Calculated properties

According to DFT (r2SCAN), orthorhombic ZnAgBaO<sub>3</sub> (space group Cmcm) has a volume of the unit cell (Z = 8) of 786.7 Å³.

According to PBE+D3(BJ), skippenite (Bi<sub>2</sub>Se<sub>2</sub>Te) has a volume of the unit cell (hexagonal axes, Z = 3) of 446.6 Å³.

At the DFT (r2SCAN) level, trigonal HfSmN<sub>2</sub>Cl (space group P3m1) shows a volume of the unit cell (5 atoms) of 89.85 Å³.

According to r2SCAN+rVV10, monoclinic ZrU<sub>2</sub>Rb<sub>2</sub>S<sub>6</sub> (space group C2/m) has a volume of the unit cell (22 atoms) of 633.2 Å³.

According to DFT (PBEsol), rhombohedral Pt<sub>5</sub>La (space group R3m) has a volume of the unit cell (hexagonal axes) of 319.2 Å³, a number of formula units Z of 3 and a volume per atom of 17.73 Å³.

According to DFT (r2SCAN), alpha-gallium sesquioxide (space group R-3c) has a volume of the unit cell (hexagonal axes, Z = 6) of 289.2 Å³.

According to rev-vdW-DF2, tetragonal hafnium silicon telluride (space group P4/nmm) has a volume of the unit cell of 134.9 Å³ and a number of formula units Z of 2.

According to DFT (PBEsol), rhombohedral AuCa<sub>2</sub>O<sub>2</sub>Br (space group R-3m) has a volume of the unit cell (hexagonal axes, 18 atoms) of 348.5 Å³.

At the DFT (r2SCAN) level, Ba8Hf6O19(O2) (space group C2) shows a volume of the unit cell (Z = 2) of 1067 Å³.

At the DFT (r2SCAN) level, GeSi7 (space group R3) shows a volume of the unit cell (hexagonal axes) of 447.5 Å³, a number of formula units Z of 3 and a volume per atom of 18.65 Å³.

According to SevenNet-0 (machine-learned potential), chalcopyrite copper indium selenide (space group I-42d) has a volume of the unit cell of 407.0 Å³, a number of atoms in the cell of 16 and a volume per atom of 25.44 Å³.

According to DFT (PBEsol), BeZn3SeS3 (space group Pmm2) has a volume of the unit cell of 148.6 Å³ and a number of atoms in the cell of 8.

According to DFT (r2SCAN), tetragonal SnMgY (space group I4/mmm) has a volume of the unit cell (Z = 4) of 307.0 Å³ and a volume per atom of 25.58 Å³.

According to AM05, molybdenum has a volume of the unit cell of 30.46 Å³ and a number of atoms in the cell of 2.

At the DFT (r2SCAN) level, La2Co4Sb3As (space group Amm2) shows a volume of the unit cell of 393.3 Å³ and a number of formula units Z of 2.

At the DFT (r2SCAN) level, monoclinic Cu<sub>2</sub>Li<sub>4</sub>SbAsS<sub>8</sub> (space group Cm) shows a volume of the unit cell (Z = 2) of 633.0 Å³ and a volume per atom of 19.78 Å³.

At the PET-MAD-S 1.6 (machine-learned potential) level, indium monoantimonide shows a volume of the unit cell (8 atoms) of 279.8 Å³ and a volume per atom of 34.97 Å³.

According to GFN1-xTB (tight binding), WMoS4 (space group R3m) (remark: doubtful: it relaxed to a cell whose proportions differ from the given one's by over 8%) has a volume of the unit cell (hexagonal axes) of 308.7 Å³ and a number of formula units Z of 3.

At the hybrid DFT (HSE06) level, tetragonal K<sub>2</sub>Fr<sub>2</sub>OI<sub>2</sub> (space group I4/mmm) shows a volume of the unit cell of 595.9 Å³ and a number of atoms in the cell of 14.

At the SevenNet-0 (machine-learned potential) level, hexagonal ZrRbBr<sub>3</sub> (space group P6<sub>3</sub>/mmc) shows a volume of the unit cell (10 atoms) of 339.3 Å³.

At the r2SCAN+rVV10 level, FrGdZnPo3 (space group Cmcm) shows a volume of the unit cell of 935.0 Å³ and a number of atoms in the cell of 24.

According to PET-OMat-S (machine-learned potential), orthorhombic CuAsSe (space group Pnma) has a volume of the unit cell (Z = 4) of 264.6 Å³ and a volume per atom of 22.05 Å³.

At the DFT (PBEsol) level, tetragonal AlCu<sub>3</sub>Ni<sub>4</sub> (space group I4/mmm) shows a volume of the unit cell (Z = 2) of 175.6 Å³.

At the r2SCAN+rVV10 level, Ra2NF (space group R-3m) shows a volume of the unit cell (hexagonal axes) of 297.8 Å³ and a number of formula units Z of 3.